We ran HSE06 on a F-on-O substitution complexed with a Sn-on-Zn substitution in wurtzite zinc monoxide and found that its binding energy (positive if they attract) (F_O(+1) + Sn_Zn(+2) → F_O–Sn_Zn(+3)) is -1.19 eV and its binding energy (positive if they attract) (F_O(+1) + Sn_Zn(+1) + e⁻ → F_O–Sn_Zn(+1)) is 0.80 eV.

When CaZrO3 (calcium zirconium trioxide) (R3c) is calculated with r2SCAN, the hole mass (in the ab plane) is 3.7 m_e and the hole mass (along c) is 4.4 m_e.

We ran r2SCAN on YAuOTe (P4/nmm) and found that its field gradient Vzz (Te) is 42.9 ×10²¹ V/m² and its field gradient's asymmetry (Te) is 0.00.

When GaRh2CaGe (I4mm) is calculated with LDA, the density of states within about 0.2 eV of the Fermi level is 0.410 states/eV per atom.

We ran r2SCAN on Au4CuPd3 (C2/m) and found that its field gradient Vzz (Cu) is 0.93 ×10²¹ V/m², its field gradient's asymmetry (Cu) is 0.17, its quadrupole coupling size (Cu) is 4.95 MHz and its highest NQR line (Cu) is 2.49 MHz.

We ran r2SCAN+U on Mn2Sr2O5 (Ima2) and found that its formation energy is -2.56 eV per atom.

We ran HSE06 on CoC2O4·2H2O(20-1) (C2/c) (outermost layer CoC2O4, subsurface 2 H, from the bulk band edges) and found that its surface electron affinity is 2.41 eV.

We ran r2SCAN on Ag4Au(101) (I4/mmm) (8.5 Å film) and found that its work function is 4.23 eV.

When K2Zn2AsSb (P-6m2) is calculated with GAM, the shear modulus (Hill average) is 14.98 GPa, the Young's modulus (Hill average) is 36.71 GPa, the elastic constant C11 is 64.75 GPa, the elastic constant C12 is 21.47 GPa, the elastic constant C13 is 5.41 GPa and the elastic constant C33 is 28.70 GPa.

We ran WC on ordered Ba0.25Ca0.75S (Cmmm) (on the lattice of SrCa3S4) and found that its theoretical band gap is 1.94 eV.

When Ti2Fe2Co2InGa (P-4m2) is calculated with r2SCAN, the log moment slope with log volume is 1.83 and the hydrostatic bulk modulus is 139 GPa.

We ran r2SCAN on YBiRu2O7 (Imma) and found that its mean Bader charge (Y) is 2.27 e, its mean Bader charge (Bi) is 2.01 e, its mean Bader charge (Ru) is 1.88 e and its mean Bader charge (O) is -1.15 e.

When Cu3PdLa2Sb4 (P-4m2) is calculated with r2SCAN, the unscreened plasma energy of free electrons is 4.22 eV, the least unscreened plasma energy over polarisations is 1.64 eV, the lowest plasmon is 13.92 eV, the sunlight absorbed by an opaque piece is 43 %, the daylight through a 10 nm film is 22 % and the width of hyperbolic range is 0.00 eV.

When Li4HP5O15 (P-1) is calculated with r2SCAN, the formation energy is -2.35 eV per atom.

We ran r2SCAN on GaRhCoMg (F-43m) and found that its mean field temperature is 536 K, its Curie Weiss temperature is -396 K and its magnon bandwidth is 324 meV.

We ran r2SCAN on GaHo3O6 (Cmc2_1) and found that its shear modulus is 72 GPa and its Young's modulus is 188 GPa.

We ran r2SCAN on RhSi on c-BN(110) and found that its interface energy is 3.61 J/m².

We ran r2SCAN with HSE06 band edges on F on O's site in RbZn(HSeO3)2Cl (P2/c) (site 4g at 0.03 0.22 0.93, in the growth that favours it most) and found that its formation energy with Fermi level at valence band top (charge +1) is -1.37 eV, its formation energy with Fermi level at valence band top (charge 0) is 1.19 eV and its formation energy with Fermi level at valence band top (charge -1) is 4.51 eV.

We ran r2SCAN+rVV10 on CrCs2OBr5 (I4mm) and found that its largest spin moment on one atom is 1.457 μB.

We ran r2SCAN with HSE06 band edges on a Ga vacancy defect in ordered GaAs0.75P0.25 (P-43m) and found that its emission width at 300 K (electron capture at charge -2) is 0.24 eV.

When NaIO2F2 (Cmcm) is calculated with r2SCAN, the elastic constant (C11) is 76.7 GPa, the elastic constant (C12) is 3.6 GPa, the elastic constant (C13) is 24.4 GPa, the elastic constant (C22) is 59.1 GPa, the elastic constant (C23) is 13.6 GPa and the elastic constant (C33) is 70.2 GPa.

We ran r2SCAN+SOC on RuNb2TaN4 (Pmm2) and found that its volume is 10.6 Å³ per atom.

We ran r2SCAN on Ni4HoP2 (P4_2/mnm) and found that its width of hyperbolic range is 0.00 eV and its mean interband ε2 from 800 to 2500 nm is 40.

We ran r2SCAN+rVV10 on La4P3S (Cmmm) and found that its resistivity times mean free path along worst axis is 30.3 ×10⁻¹⁶ Ω m².

When Pu2CsCl11 (Ibam) is calculated with r2SCAN+U, the mean Bader charge (Cs) is 0.92 e, the mean Bader charge (Pu) is 2.31 e and the mean Bader charge (Cl) is -0.50 e.

When hexagonal ZrO (P-62m) is calculated with r2SCAN, the bulk modulus is 211 GPa.

We ran PBEsol on Hf2In4SiO12 (P1) and found that its electron effective mass is 0.30 electron masses.

When Pm-3m PdCu3(110) on Pm-3m ScPt(110) is calculated with r2SCAN+rVV10, the work of separation is 3.18 J/m², the shortest distance across is 2.53 Å and the contact potential is 0.80 eV.

When VNaCsF2Br4 (I-4m2) is calculated with r2SCAN (remark: doubtful), the electron effective mass is 7.98 electron masses.

We ran r2SCAN+rVV10 on Bi5InMg6 (P-1) and found that its states at the Fermi level per eV per atom of its element (In 5s) is 0.048, its states at the Fermi level per eV per atom of its element (In 5p) is 0.78, its states at the Fermi level per eV per atom of its element (Bi 6s) is 0.014 and its states at the Fermi level per eV per atom of its element (Bi 6p) is 0.46.

We ran r2SCAN on ullmannite-type IrSbSe and found that its highest polar longitudinal frequency is 239 cm-1.

We ran r2SCAN on SnCaF6 (Fm-3m) and found that its density is 3.03 g/cm³, its energy above competing phases is -88 meV/atom and its cohesive energy is 4.62 eV/atom.